## post-aragonite SrCO3, n-type conduction
r²SCAN with spin–orbit coupling results
Seebeck coefficient at 900 K (doping 1e+18 per cm³): -876 μV/K
Seebeck coefficient at 900 K (doping 1e+19 per cm³): -677 μV/K
Seebeck coefficient at 900 K (doping 1e+20 per cm³): -479 μV/K
Seebeck coefficient at 900 K (doping 1e+21 per cm³): -280 μV/K

## monoclinic ZrGe2O6 [No. 15], n-type conduction
r²SCAN with spin–orbit coupling results
Seebeck coefficient at 900 K (doping 1e+18 per cm³): -675 μV/K
Seebeck coefficient at 900 K (doping 1e+19 per cm³): -477 μV/K
Seebeck coefficient at 900 K (doping 1e+20 per cm³): -282 μV/K
Seebeck coefficient at 900 K (doping 1e+21 per cm³): -100 μV/K

## tetragonal SnGeO4 [No. 109], n-type conduction
r²SCAN with spin–orbit coupling results
Seebeck coefficient at 900 K (doping 1e+18 per cm³): -453 μV/K
Seebeck coefficient at 900 K (doping 1e+19 per cm³): -259 μV/K
Seebeck coefficient at 900 K (doping 1e+20 per cm³): -99 μV/K

## antifluorite Li2Te, n-type conduction
HSE06 with spin–orbit coupling results
Seebeck coefficient at 900 K (doping 1e+18 per cm³): -601 μV/K
Seebeck coefficient at 900 K (doping 1e+19 per cm³): -403 μV/K
Seebeck coefficient at 900 K (doping 1e+20 per cm³): -213 μV/K
Seebeck coefficient at 900 K (doping 1e+21 per cm³): -70 μV/K

## orthorhombic Ag2SiS3 [No. 36], valence-band holes
HSE06 with spin–orbit coupling results
Seebeck coefficient at 900 K (doping 1e+18 per cm³): 679 μV/K
Seebeck coefficient at 900 K (doping 1e+19 per cm³): 481 μV/K
Seebeck coefficient at 900 K (doping 1e+20 per cm³): 286 μV/K
Seebeck coefficient at 900 K (doping 1e+21 per cm³): 122 μV/K

## orthorhombic Cs2Se3 [No. 36], valence-band holes
r²SCAN with spin–orbit coupling results
remark: The undoped crystal's own electrons and holes change the coefficient by 10 μV/K or more up to 10¹⁹ per cm³ at 900 K, and the second set's often at heavier doping and lower temperature too. Those values, of which some even have their sign reversed, hang on the gap, and on giving electrons and holes the same relaxation time. r2SCAN usually makes a gap too narrow. HSE06 gives these bands a gap of 1.63 eV
Seebeck coefficient at 900 K (doping 1e+18 per cm³): -400 μV/K
Seebeck coefficient at 900 K (doping 1e+19 per cm³): 494 μV/K
Seebeck coefficient at 900 K (doping 1e+20 per cm³): 374 μV/K
Seebeck coefficient at 900 K (doping 1e+21 per cm³): 175 μV/K

## monoclinic ZnCu2SiSe3S [No. 8], n-type conduction
HSE06 with spin–orbit coupling results
Seebeck coefficient at 900 K (doping 1e+18 per cm³): -439 μV/K
Seebeck coefficient at 900 K (doping 1e+19 per cm³): -252 μV/K
Seebeck coefficient at 900 K (doping 1e+20 per cm³): -137 μV/K

## hexagonal WZnN2 [No. 194], valence-band holes
r²SCAN with spin–orbit coupling results
remark: The undoped crystal's own electrons and holes change the coefficient by 10 μV/K or more up to 10¹⁸ per cm³ at 600 K and up to 10¹⁹ at 900 K, and the second set's often at heavier doping and lower temperature too. Those values, of which some even have their sign reversed, hang on the gap, and on giving electrons and holes the same relaxation time. r2SCAN usually makes a gap too narrow. HSE06 gives these bands a gap of 0.95 eV
Seebeck coefficient at 900 K (doping 1e+18 per cm³): -80 μV/K
Seebeck coefficient at 900 K (doping 1e+19 per cm³): 153 μV/K
Seebeck coefficient at 900 K (doping 1e+20 per cm³): 198 μV/K
Seebeck coefficient at 900 K (doping 1e+21 per cm³): 61 μV/K

## tetragonal Bi2Pd2HfMg [No. 122], n-type conduction
HSE06 with spin–orbit coupling results
Seebeck coefficient at 900 K (doping 1e+18 per cm³): 22 μV/K
Seebeck coefficient at 900 K (doping 1e+19 per cm³): 11 μV/K
Seebeck coefficient at 900 K (doping 1e+20 per cm³): -85 μV/K
Seebeck coefficient at 900 K (doping 1e+21 per cm³): -120 μV/K

## monoclinic Mg2CaF6 [No. 12], n-type conduction
r²SCAN with spin–orbit coupling results
Seebeck coefficient at 900 K (doping 1e+18 per cm³): -568 μV/K
Seebeck coefficient at 900 K (doping 1e+19 per cm³): -371 μV/K
Seebeck coefficient at 900 K (doping 1e+20 per cm³): -184 μV/K

## DySBr [Pmmn], holes
HSE06 results
Seebeck coefficient at 900 K (doping 1e+18 per cm³): 673 μV/K
Seebeck coefficient at 900 K (doping 1e+19 per cm³): 475 μV/K
Seebeck coefficient at 900 K (doping 1e+20 per cm³): 283 μV/K
Seebeck coefficient at 900 K (doping 1e+21 per cm³): 135 μV/K

## monoclinic Sn5CaTe6 [No. 12], n-type conduction
r²SCAN with spin–orbit coupling results
remark: The undoped crystal's own electrons and holes change the coefficient by 10 μV/K or more up to 10¹⁸ per cm³ at 600 K and up to 10¹⁹ at 900 K, and the second set's often at heavier doping and lower temperature too. Those values hang on the gap, and on giving electrons and holes the same relaxation time. r2SCAN usually makes a gap too narrow. HSE06 gives these bands a gap of 0.51 eV
Seebeck coefficient at 900 K (doping 1e+18 per cm³): -17 μV/K
Seebeck coefficient at 900 K (doping 1e+19 per cm³): -318 μV/K
Seebeck coefficient at 900 K (doping 1e+20 per cm³): -266 μV/K
Seebeck coefficient at 900 K (doping 1e+21 per cm³): -118 μV/K

## monoclinic UCs2O2Cl4 [No. 12], n-type conduction
r²SCAN with spin–orbit coupling results
remark: The electrons are so heavy that they may hop rather than move in bands, which the calculation assumes
Seebeck coefficient at 900 K (doping 1e+18 per cm³): -797 μV/K
Seebeck coefficient at 900 K (doping 1e+19 per cm³): -599 μV/K
Seebeck coefficient at 900 K (doping 1e+20 per cm³): -400 μV/K
Seebeck coefficient at 900 K (doping 1e+21 per cm³): -196 μV/K

## brownmillerite-type In2Sr2O5, valence-band holes
HSE06 with spin–orbit coupling results
Seebeck coefficient at 900 K (doping 1e+18 per cm³): 624 μV/K
Seebeck coefficient at 900 K (doping 1e+19 per cm³): 426 μV/K
Seebeck coefficient at 900 K (doping 1e+20 per cm³): 228 μV/K
Seebeck coefficient at 900 K (doping 1e+21 per cm³): 51 μV/K

## trigonal Mo2ScAgO8 [No. 164], valence-band holes
r²SCAN with spin–orbit coupling results
remark: The holes are so heavy that they may hop rather than move in bands, which the calculation assumes
Seebeck coefficient at 900 K (doping 1e+18 per cm³): 864 μV/K
Seebeck coefficient at 900 K (doping 1e+19 per cm³): 666 μV/K
Seebeck coefficient at 900 K (doping 1e+20 per cm³): 467 μV/K
Seebeck coefficient at 900 K (doping 1e+21 per cm³): 266 μV/K

## cubic Zn7Mo [No. 225], n-type conduction
r²SCAN with spin–orbit coupling results
remark: The undoped crystal's own electrons and holes change the coefficient by 10 μV/K or more up to 10²¹ per cm³ at 300 K, up to 10²¹ at 600 K and up to 10²¹ at 900 K, and the second set's often at heavier doping and lower temperature too. Those values, of which some even have their sign reversed, hang on the overlap, and on giving electrons and holes the same relaxation time. HSE06 gives these bands no gap
Seebeck coefficient at 900 K (doping 1e+18 per cm³): 4 μV/K
Seebeck coefficient at 900 K (doping 1e+19 per cm³): 4 μV/K
Seebeck coefficient at 900 K (doping 1e+20 per cm³): 4 μV/K
Seebeck coefficient at 900 K (doping 1e+21 per cm³): 4 μV/K

## cubic ZrCdF6 [No. 225], valence-band holes
r²SCAN with spin–orbit coupling results
Seebeck coefficient at 900 K (doping 1e+18 per cm³): 834 μV/K
Seebeck coefficient at 900 K (doping 1e+19 per cm³): 635 μV/K
Seebeck coefficient at 900 K (doping 1e+20 per cm³): 437 μV/K
Seebeck coefficient at 900 K (doping 1e+21 per cm³): 237 μV/K

## monoclinic Sb2S3 [No. 14], n-type conduction
r²SCAN with spin–orbit coupling results
Seebeck coefficient at 900 K (doping 1e+18 per cm³): -700 μV/K
Seebeck coefficient at 900 K (doping 1e+19 per cm³): -503 μV/K
Seebeck coefficient at 900 K (doping 1e+20 per cm³): -310 μV/K
Seebeck coefficient at 900 K (doping 1e+21 per cm³): -142 μV/K

## monoclinic Zr4CaO9 [No. 12], n-type conduction
r²SCAN with spin–orbit coupling results
Seebeck coefficient at 900 K (doping 1e+18 per cm³): -643 μV/K
Seebeck coefficient at 900 K (doping 1e+19 per cm³): -444 μV/K
Seebeck coefficient at 900 K (doping 1e+20 per cm³): -247 μV/K
Seebeck coefficient at 900 K (doping 1e+21 per cm³): -58 μV/K

## orthorhombic ZnSrBaP2 [No. 36], n-type conduction
r²SCAN with spin–orbit coupling results
remark: The undoped crystal's own electrons and holes change the coefficient by 10 μV/K or more up to 10¹⁸ per cm³ at 900 K, and the second set's often at heavier doping and lower temperature too. Those values hang on the gap, and on giving electrons and holes the same relaxation time. r2SCAN usually makes a gap too narrow. HSE06 gives these bands a gap of 1.28 eV
Seebeck coefficient at 900 K (doping 1e+18 per cm³): -529 μV/K
Seebeck coefficient at 900 K (doping 1e+19 per cm³): -363 μV/K
Seebeck coefficient at 900 K (doping 1e+20 per cm³): -182 μV/K
Seebeck coefficient at 900 K (doping 1e+21 per cm³): -70 μV/K

## LaYCu2O4 [P-3m1], electrons
r²SCAN with spin–orbit coupling results
Seebeck coefficient at 900 K (doping 1e+18 per cm³): -738 μV/K
Seebeck coefficient at 900 K (doping 1e+19 per cm³): -540 μV/K
Seebeck coefficient at 900 K (doping 1e+20 per cm³): -342 μV/K
Seebeck coefficient at 900 K (doping 1e+21 per cm³): -153 μV/K

## double perovskite PtMgLa2O6, valence-band holes
r²SCAN with spin–orbit coupling results
Seebeck coefficient at 900 K (doping 1e+18 per cm³): 766 μV/K
Seebeck coefficient at 900 K (doping 1e+19 per cm³): 568 μV/K
Seebeck coefficient at 900 K (doping 1e+20 per cm³): 370 μV/K
Seebeck coefficient at 900 K (doping 1e+21 per cm³): 178 μV/K

## tetragonal SnHfO4 [No. 109], n-type conduction
r²SCAN with spin–orbit coupling results
Seebeck coefficient at 900 K (doping 1e+18 per cm³): -504 μV/K
Seebeck coefficient at 900 K (doping 1e+19 per cm³): -308 μV/K
Seebeck coefficient at 900 K (doping 1e+20 per cm³): -133 μV/K

## monoclinic BeNa2F4 [No. 14], n-type conduction
r²SCAN with spin–orbit coupling results
Seebeck coefficient at 900 K (doping 1e+18 per cm³): -576 μV/K
Seebeck coefficient at 900 K (doping 1e+19 per cm³): -379 μV/K
Seebeck coefficient at 900 K (doping 1e+20 per cm³): -191 μV/K

## Ba2P2S6 [P21/c], electrons
HSE06 with spin–orbit coupling results
Seebeck coefficient at 900 K (doping 1e+18 per cm³): -753 μV/K
Seebeck coefficient at 900 K (doping 1e+19 per cm³): -555 μV/K
Seebeck coefficient at 900 K (doping 1e+20 per cm³): -356 μV/K
Seebeck coefficient at 900 K (doping 1e+21 per cm³): -160 μV/K

## tetragonal Ti2SrBaN4 [No. 99], valence-band holes
HSE06 with spin–orbit coupling results
Seebeck coefficient at 900 K (doping 1e+18 per cm³): 800 μV/K
Seebeck coefficient at 900 K (doping 1e+19 per cm³): 601 μV/K
Seebeck coefficient at 900 K (doping 1e+20 per cm³): 403 μV/K
Seebeck coefficient at 900 K (doping 1e+21 per cm³): 209 μV/K

## rhombohedral CdMgTe2 [No. 160], n-type conduction
HSE06 with spin–orbit coupling results
Seebeck coefficient at 900 K (doping 1e+18 per cm³): -392 μV/K
Seebeck coefficient at 900 K (doping 1e+19 per cm³): -204 μV/K
Seebeck coefficient at 900 K (doping 1e+20 per cm³): -74 μV/K

## CuGaSe2 [P3m1], electrons
r²SCAN with spin–orbit coupling results
remark: The undoped crystal's own electrons and holes change the coefficient by 10 μV/K or more up to 10²⁰ per cm³ at 300 K, up to 10²⁰ at 600 K and up to 10²¹ at 900 K, and the second set's often at heavier doping and lower temperature too. Those values hang on the overlap, and on giving electrons and holes the same relaxation time. r2SCAN can close a real gap. HSE06 gives these bands no gap
Seebeck coefficient at 900 K (doping 1e+18 per cm³): -29 μV/K
Seebeck coefficient at 900 K (doping 1e+19 per cm³): -30 μV/K
Seebeck coefficient at 900 K (doping 1e+20 per cm³): -40 μV/K
Seebeck coefficient at 900 K (doping 1e+21 per cm³): -90 μV/K

## Bi6HfO8(PO4)2 [C2], holes
HSE06 with spin–orbit coupling results
Seebeck coefficient at 900 K (doping 1e+18 per cm³): 799 μV/K
Seebeck coefficient at 900 K (doping 1e+19 per cm³): 601 μV/K
Seebeck coefficient at 900 K (doping 1e+20 per cm³): 403 μV/K
Seebeck coefficient at 900 K (doping 1e+21 per cm³): 207 μV/K

## monoclinic KSbB2O6 [No. 9], valence-band holes
HSE06 with spin–orbit coupling results
Seebeck coefficient at 900 K (doping 1e+18 per cm³): 801 μV/K
Seebeck coefficient at 900 K (doping 1e+19 per cm³): 602 μV/K
Seebeck coefficient at 900 K (doping 1e+20 per cm³): 404 μV/K
Seebeck coefficient at 900 K (doping 1e+21 per cm³): 204 μV/K

## cubic ZnCd7Te8 [No. 216], n-type conduction
HSE06 with spin–orbit coupling results
Seebeck coefficient at 900 K (doping 1e+18 per cm³): -354 μV/K
Seebeck coefficient at 900 K (doping 1e+19 per cm³): -173 μV/K

## CuC4ONH7Cl [C2/m], holes
HSE06 with spin–orbit coupling results
remark: The holes are so heavy that they may hop rather than move in bands, which the calculation assumes
Seebeck coefficient at 900 K (doping 1e+18 per cm³): 786 μV/K
Seebeck coefficient at 900 K (doping 1e+19 per cm³): 587 μV/K
Seebeck coefficient at 900 K (doping 1e+20 per cm³): 388 μV/K
Seebeck coefficient at 900 K (doping 1e+21 per cm³): 182 μV/K